| Crystal | Symmetry | Case | Theory | Result |
|---|---|---|---|---|
| LiTl(110) on top of RuGe(110) | - | - | r2SCAN+rVV10 | shortest distance across 2.51 Å; interface dipole -1.58 eV |
| HfTiGe2O8 | I-4 | at 8 GPa | r²SCAN | lattice constant a 4.737 Å; lattice constant c 10.24 Å; density 7.221 g/cm³; mean distance to the nearest neighbour 1.808 Å; shortest distance from Hf to its first shell of neighbours 2.081 Å; longest distance from Hf to its first shell of neighbours 2.228 Å |